Computed values

crystal  space group  method  result
SnNbS2Se2  C2/m  PBEsol+DMFT  Sommerfeld coefficient 7.860 mJ/(mol K²)
InTi4SbN2  P-6m2  r2SCAN  energy above the convex hull 85 meV atom⁻¹; E_coh per atom 5.31 eV per atom; N(E_F) 0.77 per eV per atom; bare Sommerfeld coefficient 14.56 mJ/(mol K²); volumetric mass density 6.52 g/cm3; spin-orbit-corrected formation energy per atom -1.156 eV per atom